Calculated properties

According to PBEsol, quasi-harmonic to first order, Zn7Mo (Fm-3m, no. 225) has a mean linear thermal expansivity at room temperature calculated with the PBEsol functional of 15.4 ppm/K, a DFT-PBEsol average linear TEC in the range 300–1000 K of 15.9 ppm/K, a PBEsol Grüneisen parameter γ at room temperature of 1.92 and an isochoric thermal pressure coefficient at room temperature calculated with the PBEsol functional of 5.41 MPa/K.
At the rev-vdW-DF2 level, Ga2CaSe2Br2 (P3m1, no. 156) shows a crystallographic density Dx of 4.25 g/cc and an energy relative to competing phases of 33 meV/atom.
At the DFT-r2SCAN level, LiSiB (F-43m, no. 216) shows a crystallographic density Dx of 2.28 g/cc and a crystal binding energy relative to isolated atoms of 3.92 eV per atom.
According to DFT-r2SCAN, BaZnPb (P63/mmc) has a plasmonic quality factor −ε1/ε2 at 532 nm of 0.00, a reflectance (532 nm) of 38 %, a visible light transmittance of a film 10 nm thick of 39 % and a reflectivity difference ΔR between polarisations at λ = 532 nm of 12 points.
According to DFT-r2SCAN, InAgI4 (I-4, no. 82) has a V/N of 43.3 Å^3/atom.
According to r2SCAN+U, FeBa4O5 (Immm, no. 71) has a largest site-resolved magnetic moment of 3.40 μ_B, a magnetization of 0.00 T and an energy advantage of parallel spin alignment over the best alternative arrangement of -75 meV per magnetic atom.
According to DFT-r2SCAN, Gd2CO (I41/amd, no. 141) has a calculated Eg of 0.00 eV.
According to r2SCAN+U, Cr2Mn3Si3O12 (Ia-3d, no. 230) has a ΔEf of -2.63 eV per atom.